| Formula | Symmetry | Functional | Result |
|---|---|---|---|
| Ta7Mo | No. 166 | DFT-PBEsol | cell volume (hexagonal axes, 24 atoms) 415.7 Å³ |
| PtAu | No. 187 | DFT (LDA) | cell volume (Z = 1) 31.33 Å³ |
| Ir2Ni6TaSi3 | No. 6 | DFT-r2SCAN | cell volume (Z = 1) 144.4 Å³; volume per atom 12.04 Å³ |
| MnNiAs | No. 62 | DFT-r2SCAN | cell volume 172.6 Å³; number of atoms in the cell 12 |